formula; symmetry; method; bulk modulus [GPa]; experimental value
monoclinic ZnTiNb2O8; C2/c; r²SCAN; 179; -
L10 NiPt; -; r²SCAN; 234; -
trigonal La2RhBr2; P-3m1; r2SCAN+D4; 25; -
hexagonal Ni2Ta9S6; P-62m; r²SCAN; 141; -
monoclinic CsSc(HPO4)2; P21/c; r²SCAN; 47; -
CaEuPdPtGe6; Amm2; PET-OMat-S (machine-learned potential); 76; -
orthorhombic YFeGa; Imma; r²SCAN; 84; -
Rb2Pd(NO2)2Cl2; Cmce; r²SCAN; 16; -
Cu6GeSi; P4/mmm; r²SCAN; 152; -
MgRhIn4; I4/mcm; r²SCAN; 71; -
Fe2O3; C2/c; r2SCAN+U; 172; Fe2O3 (R-3c): bulk modulus = 206.6 GPa (adiabatic)
monoclinic Ba3Zn2Bi2Sb2; C2/m; r2SCAN+rVV10; 35; -